According to r2SCAN meta-GGA, Ti2P (titanium phosphide) [I4/mmm] has a bulk modulus B of 159 GPa.

At the isotropic Eliashberg theory in PBEsol level, hexagonal ZrP [P63/mmc] shows an isotropic Eliashberg T_c of 0.0 K.

At the DFT (PBEsol) level, YPd [Pm-3m] shows a G_VRH of 35.09 GPa, a VRH-averaged elastic modulus E of 94.30 GPa, a Hill-averaged Poisson ratio of 0.344, a longitudinal acoustic velocity (polycrystalline average) of 4.337 km s⁻¹, a S-wave velocity of the polycrystalline material of 2.118 km s⁻¹ and a Debye temperature from elastic constants of 257.9 K.

According to r2SCAN meta-GGA, Rh2HfSn [I4/mmm] has a bulk modulus B of 197 GPa.